Crystal, Symmetry, Case, Method, Remark, Result
TbHo₃S₆, P2₁/m, "Tb vacancy (V_Tb), under the most favorable growth conditions for the defect", r2SCAN with HSE06 band edges, further charges may be stable, formation energy with Fermi level at valence band top (charge +1) 1.71 eV; formation energy with Fermi level at valence band top (charge 0) 2.94 eV; formation energy with Fermi level at valence band top (charge -1) 3.05 eV; formation energy with Fermi level at valence band top (charge -3) 4.95 eV
AgCdInS₃, Cm, "Y incorporated on the Cd sublattice (Y_Cd), under the most favorable growth conditions for the defect", r2SCAN+rVV10 with HSE06 band edges, -, formation energy with Fermi level at valence band top (charge +1) 0.61 eV; formation energy with Fermi level at valence band top (charge 0) 1.84 eV
NbOF₃, Cmcm, "S incorporated on the F sublattice (S_F), Wyckoff position 8g (0.22, 0.29, 0.25), chemical potential limit giving the lowest defect formation energy", r2SCAN+rVV10 with HSE06 band edges, further charges may be stable, formation energy with Fermi level at valence band top (charge -1) 5.70 eV
RbLiHfS3, Cmcm, "Hf vacancy, in the growth that favours it most", r2SCAN with HSE06 band edges, further charges may be stable, formation energy with Fermi level at valence band top (charge +4) 1.38 eV; formation energy with Fermi level at valence band top (charge +3) 1.12 eV; formation energy with Fermi level at valence band top (charge +2) 0.90 eV; formation energy with Fermi level at valence band top (charge +1) 1.90 eV; formation energy with Fermi level at valence band top (charge 0) 2.27 eV; formation energy with Fermi level at valence band top (charge -1) 4.22 eV
KCa₄(BO₃)₃, Ama2, "Si incorporated on the B sublattice (Si_B), Wyckoff position 4b at (0.25, 0.33, 0.82), most favourable chemical potential limit for the defect", r2SCAN with HSE06 band edges, -, formation energy with Fermi level at valence band top (charge +1) -3.02 eV; formation energy with Fermi level at valence band top (charge 0) 2.28 eV; formation energy with Fermi level at valence band top (charge -1) 6.36 eV
ordered MgTe₀.₅S₀.₅, P3m1, "Dy incorporated on the Mg sublattice (Dy_Mg), Wyckoff 1a (0, 0, 0), at the chemical potential limit that most favors the defect", r2SCAN+rVV10 with HSE06 band edges, further charges may be stable, formation energy with Fermi level at valence band top (charge +1) -1.13 eV; formation energy with Fermi level at valence band top (charge 0) 1.12 eV; formation energy with Fermi level at valence band top (charge -1) 4.23 eV
ordered Ga₀.₇₅Al₀.₂₅P, P-43m, "Ga self-interstitial (Gaᵢ), under the most favorable growth conditions for the defect", r2SCAN with HSE06 band edges, further charges may be stable, formation energy with Fermi level at valence band top (charge +2) 1.55 eV; formation energy with Fermi level at valence band top (charge +1) 2.14 eV; formation energy with Fermi level at valence band top (charge 0) 4.39 eV
BiSb7Te12, C2/m, "interstitial Sb, in the growth that favours it most", r2SCAN+rVV10 with HSE06 band edges, further charges may be stable, formation energy with Fermi level at valence band top (charge +3) 1.16 eV; formation energy with Fermi level at valence band top (charge +1) 1.87 eV
alpha-AgAlO₂, -, "interstitial H atom (Hᵢ), reservoirs: phases into which the host would decompose", r2SCAN with HSE06 band edges, -, formation energy with Fermi level at valence band top (charge +1) 0.67 eV
Bi₂MgO₄, C2/m, "Ni incorporated on the Mg sublattice (Ni_Mg), under the most favorable growth conditions for the defect", r2SCAN with HSE06 band edges, -, formation energy with Fermi level at valence band top (charge +2) -1.94 eV; formation energy with Fermi level at valence band top (charge +1) -1.01 eV; formation energy with Fermi level at valence band top (charge -1) 3.76 eV; formation energy with Fermi level at valence band top (charge -2) 7.20 eV; formation energy with Fermi level at valence band top (charge -4) 13.78 eV
CuPt-ordered InAs₀.₅P₀.₅, -, "P self-interstitial (Pᵢ), under the most favorable growth conditions for the defect", r2SCAN+rVV10 with HSE06 band edges, -, formation energy with Fermi level at valence band top (charge +3) 2.71 eV; formation energy with Fermi level at valence band top (charge +2) 2.56 eV; formation energy with Fermi level at valence band top (charge +1) 2.62 eV; formation energy with Fermi level at valence band top (charge 0) 2.86 eV; formation energy with Fermi level at valence band top (charge -1) 4.04 eV
CdGaPS, R3m, "Cd vacancy (V_Cd), under the most favorable growth conditions for the defect", r2SCAN with HSE06 band edges, further charges may be stable, formation energy with Fermi level at valence band top (charge +4) 3.12 eV; formation energy with Fermi level at valence band top (charge +3) 2.78 eV; formation energy with Fermi level at valence band top (charge +2) 2.36 eV; formation energy with Fermi level at valence band top (charge +1) 2.33 eV; formation energy with Fermi level at valence band top (charge 0) 2.59 eV; formation energy with Fermi level at valence band top (charge -1) 2.68 eV